Calculated properties

At the r²SCAN+rVV10 level, GaPTeSe3 (P1) shows a unit cell volume (6 atoms) of 165.5 Å³. According to vdW-DF2, orthorhombic Ta3N5 has a volume of the unit cell (32 atoms) of 436.2 Å³. At the DFT-LDA level, CaRuO3 (Cmcm) shows a conventional cell volume of 213.0 Å³ and a number of formula units Z of 4. At the HSE06+D3 level, Pb2TlO2Br (#99) shows a conventional cell volume (Z = 1) of 138.4 Å³. At the DFT (PBEsol) level, Ga2CuRh4Mn (#123) shows a volume of the conventional unit cell (8 atoms) of 104.8 Å³. At the r2SCAN meta-GGA level, Al2Na2SeS3 (#5) shows a unit-cell volume of 371.9 Å³ and a number of formula units Z of 2. At the PET-MAD-S 1.6+D3(BJ) (machine-learned potential) level, cubic RbCaF3 shows a unit cell volume (5 atoms) of 86.97 Å³. At the DFT (PBEsol) level, PtBr2 (#205) shows a unit cell volume (Z = 4) of 261.9 Å³. According to r2SCAN meta-GGA, Cs2KCmF6 (P-1) has a unit cell volume of 219.8 Å³, a number of atoms in the cell of 10 and a volume per atom of 21.98 Å³. At the PET-OMat-S (machine-learned potential) level, HfSi5N8 (#166) shows a unit cell volume (hexagonal axes, Z = 3) of 392.8 Å³. According to optB88-vdW, Co4TiSc (#216) has a unit cell volume (Z = 4) of 301.7 Å³ and a volume per atom of 12.57 Å³. According to DFT (PBEsol), HfMoSn2S8 (C2/m) has a unit cell volume of 536.1 Å³ and a number of atoms in the cell of 24. At the r²SCAN+rVV10 level, AuCuSeO4 (#74) shows a cell volume V of 339.4 Å³ and a number of atoms in the cell of 28. At the r2SCAN meta-GGA level, AlIr2Sc (#225) shows a volume of the unit cell of 238.4 Å³ and a number of atoms in the cell of 16. According to DFT (PBEsol), NbVCo2Si2 (Pmn21) has a unit cell volume (Z = 2) of 148.6 Å³. According to r2SCAN meta-GGA, Ru2GeSi (P4/mmm) has a cell volume V of 52.04 Å³ and a number of formula units Z of 1. According to PET-OMat-S (machine-learned potential), Ni2PtFe (#51) has a unit-cell volume (8 atoms) of 99.40 Å³. At the r2SCAN meta-GGA level, TcLaSi (#129) shows a volume of the conventional unit cell of 131.7 Å³ and a number of atoms in the cell of 6. According to r2SCAN meta-GGA, CdMgSe2 (#160) has a unit cell volume (hexagonal axes) of 330.2 Å³ and a number of formula units Z of 3. According to DFT (PBEsol), Ni2RhW (#123) has a conventional cell volume (Z = 1) of 49.67 Å³. At the r2SCAN meta-GGA level, Al2GaN3 (#129) shows a cell volume V of 103.6 Å³ and a number of formula units Z of 2. At the rVV10 level, SnSiSe3 (#14) shows a volume of the unit cell of 561.2 Å³ and a number of formula units Z of 4. At the MACE-MPA-0 (machine-learned potential) level, AlCuPtRu (#47) shows a volume of the unit cell of 54.14 Å³, a number of atoms in the cell of 4 and a volume per atom of 13.53 Å³. At the DFT (PBEsol) level, TiSiO4 (#150) shows a unit cell volume of 227.8 Å³, a number of formula units Z of 2 and a volume per atom of 18.98 Å³.